Simulation summary

Task: estimate the HSE06 hybrid DFT result for CaLa2Ir in R3m (at 2 GPa).
Answer: density of states within about 0.2 eV of the Fermi energy 0.928 states/eV per atom and average Fermi velocity 3.461 10⁵ m/s